Computed values

Q: What does r2SCAN+rVV10 with HSE06 band edges give for Vac_S in Zn2In2S5 (R3m, No. 160) (3a site (0, 0, 0.95), most favorable growth conditions for the defect) (remark: further charges may be stable; The perfect crystal gains by a distortion that a defect or a carrier set off in another calculation, so it is probably unstable at 0 K, and these numbers are for the undistorted form)?
A: The energy of defect formation with the Fermi level at the gap centre is 1.56 eV.

Q: What does r2SCAN with HSE06 band edges give for H_i in Y3ScO6 (Ia-3, No. 206) (in the growth environment that most promotes this defect) (remark: further charges may be stable)?
A: The energy of defect formation with the Fermi level at the gap centre is 0.64 eV.

Q: What does r2SCAN+rVV10 with HSE06 band edges give for Cl_O in Li2C6H4O8S2·2H2O (P-1, No. 2) (Wyckoff position 2i (0.11, 0.86, 0.65), chemical potentials set by the decomposition products)?
A: The energy of defect formation with the Fermi level at the gap centre is 2.40 eV.

Q: What does r2SCAN+rVV10 with HSE06 band edges give for Rb_Y in Rb2YScTe4 (P2/m, No. 10) (in the growth environment that most promotes this defect) (remark: further charges may be stable)?
A: The energy of defect formation with the Fermi level at the gap centre is 1.23 eV.

Q: What does r2SCAN with HSE06 band edges give for F_O in Ba3(BO3)P (P6_3/mmc, No. 194) (in the growth environment that most promotes this defect)?
A: The energy of defect formation with the Fermi level at the gap centre is 1.44 eV.

Task: estimate the r2SCAN with HSE06 band edges result for Y_Sr in α-Sr3(PO4)2 (R-3m, No. 166) (3a site (0, 0, 0), most favorable growth conditions for the defect).
Answer: energy of defect formation with the Fermi level at the gap centre 0.31 eV

Task: estimate the r2SCAN with HSE06 band edges result for P on Si's site in CaTiSiO5 (C2/c) (in the growth that favours it most) (remark: further charges may be stable).
Answer: energy of defect formation with the Fermi level at the gap centre -1.49 eV

Q: What does r2SCAN with HSE06 band edges give for Al_Si in Cu2CdSiSe2S2 (C2, No. 5) (in the growth environment that most promotes this defect)?
A: The energy of defect formation with the Fermi level at the gap centre is 0.44 eV.